Computed values

## monoclinic K2AgMnBr6 (space group P21/c, No. 14)
r2SCAN+U+rVV10 results
cell volume V (Z = 2): 572.0 Å³

## hexagonal BaYO(BO3) (space group P-62m, No. 189)
r2SCAN results
unit cell volume (21 atoms): 309.3 Å³

## rhombohedral CdInAlO4 (space group R3m, No. 160)
SevenNet-l3i5 (machine-learned potential) results
volume of the conventional unit cell (hexagonal axes, Z = 3): 267.2 Å³
volume per atom: 12.73 Å³

## tetragonal MgVGe (space group P4/nmm, No. 129)
HSEsol results
cell volume V (Z = 2): 96.93 Å³

## tetragonal Hf2ZrAgN (space group P4/mmm, No. 123)
r2SCAN results
cell volume: 86.65 Å³
number of formula units Z: 1
volume per atom: 17.33 Å³

## orthorhombic Au(O2)F (space group C2221, No. 20)
r2SCAN+rVV10 results
unit cell volume (Z = 4): 215.2 Å³
volume per atom: 13.45 Å³

## rhombohedral Mg5Be2Se3Te4 (space group R3m, No. 160)
PET-OMat-S+D3(BJ) (machine-learned potential) results
cell volume V (hexagonal axes, Z = 3): 1117 Å³
volume per atom: 26.60 Å³

## tetragonal Ta5W2 (space group I4/mmm, No. 139)
PBEsol results
volume of the unit cell: 238.3 Å³
number of formula units Z: 2
volume per atom: 17.02 Å³

## SrZn2Sn2 (space group P21/m)
r2SCAN results
unit cell volume (Z = 2): 243.0 Å³
volume per atom: 24.30 Å³

## cubic CeRh3 (space group Pm-3m, No. 221)
r2SCAN results
unit cell volume (4 atoms): 65.52 Å³

## antiperovskite La3InN (space group Pm-3m, No. 221)
CHGNet 0.3.0 (machine-learned potential) results
cell volume: 136.8 Å³
number of formula units Z: 1

## CaCd2As2 (space group P-3m1)
PET-MAD-S 1.6 (machine-learned potential) results
volume of the unit cell (5 atoms): 121.1 Å³